Calculated properties

With r2SCAN+rVV10 with HSE06 band edges, we obtain for P42/mnm TaO2(100) on P3121 Se(10-10) (remark: this method failed a lab check: a barrier's change between two metals on one substrate) a barrier height ΦBn of 1.21 eV and a barrier height ΦBp of 0.37 eV.
With DFT (r2SCAN), we obtain for B82-Zr2Al (space group P63/mmc) (remark: without LO-TO splitting) a maximum zone-center phonon frequency (no LO-TO splitting) of 302 cm-1.
Calculations on BaGeC (space group Immm) with r2SCAN+rVV10 yield an average surface energy of the equilibrium crystal shape of 0.72 J/m², an area fraction of the dominant facet family in the Wulff shape of 54 %, a degree of flatness of the equilibrium particle shape of 2.49, an elongation of the equilibrium crystal habit of 1.19, a particle sphericity from the Wulff construction of 0.78 and a 5 nm particle formation energy of -0.345 eV/atom.
Calculations on P63/mmc Na3P(10-11) on I-42d AgGaTe2(103) with r2SCAN+rVV10 with HSE06 band edges yield a valence-band offset (Na₃P minus AgGaTe₂) of -0.06 eV and a conduction-band offset (Na₃P minus AgGaTe₂) of 0.04 eV.